DFT results

| Crystal | Symmetry | Method | Result |
|---|---|---|---|
| orthorhombic Cd2ZnSe3 | #44 | Stillinger-Weber (force field) | cell volume 311.3 Å³; number of atoms in the cell 12 |
| monoclinic Cu3Al5 | #12 | r²SCAN | conventional cell volume (Z = 2) 223.1 Å³ |